DFT results

Calculations on the (001) surface of BaGe2F6 [C2/c] (ending in F over F and F, from the bulk band edges) with r2SCAN yield an E_vac − E_VBM of 6.86 eV. Calculations on Se substituting for Te (site 2 of 6) in a sheet of Bi5SbS3Te6 (1 in 12) with HSE06 (remark: doubtful) yield an E_vac − E_VBM of 5.50 eV. With r2SCAN, we obtain for the (100) surface of RbCrO3Cl [P21/c] (ending in Cl over CrO, from the bulk band edges) an E_vac − E_VBM of 7.90 eV. Calculations on a (1 0 -2)-oriented surface of ScBiS3 [P21/m] (S (out of ScS) termination above BiS, Sc (out of ScS) and S, from the bulk band edges) with HSE06 yield an E_vac − E_VBM of 6.34 eV. With HSE06, we obtain for a (1 1 1)-oriented surface of FeBiCa2O6 [C2/m] (O termination above O and O, from the bulk band edges) an E_vac − E_VBM of 6.38 eV. Calculations on a (10-10)-oriented surface of IrAl2In2Ba5O13Cl [P63/mmc] (Ba4Al2O3Cl termination above 2 O, from the bulk band edges) with r2SCAN yield an E_vac − E_VBM of 4.33 eV. With r2SCAN, we obtain for a (1 1 1)-oriented surface of NbLaBa2O6 [C2/m] (O termination above O and O, from the bulk band edges) an E_vac − E_VBM of 5.56 eV. With r2SCAN, we obtain for a (100)-oriented film of Rb2PBr5 (~12 Å thick, indexed on the ordered crystal's axes) an E_vac − E_VBM of 5.92 eV.